Formula, Space group, Functional, Volume of the unit cell [Å³], Number of formula units Z, Volume per atom [Å³]
trigonal Al2LaO6Y, P-3m1, SevenNet-0 (machine-learned potential), 129.2, 1, 12.92